DFT results

La7GeBi2N2 (space group I4/mmm, no. 139) was studied in r²SCAN+rVV10, where its spectral position of the reflectivity minimum equals 720 nm and its reflectance at the dip equals 33 %. Within HSE06, pseudobrookite-type Sc2TiO5 is found to have an optical permittivity ε_opt of 4.07, a RI of 2.02, a birefringence δ of 0.061, a below-gap reflectance of 0.114 and an electronic contribution to the polarizability of 12.1 Å³ per formula unit. Within r²SCAN+U, the alpha-iron(II) sulphate (110) surface (outermost layer O, subsurface S and 2 O) is found to have a surface energy γ of 0.72 J/m2. La4Pt3Cu (space group Pm) was studied in r2SCAN, where its La-5d N(EF) per eV per La atom equals 1.08, its La-4f N(EF) per eV per La atom equals 0.10, its Pt-5d N(EF) per eV per Pt atom equals 0.14 and its Cu-3d N(EF) per eV per Cu atom equals 0.075.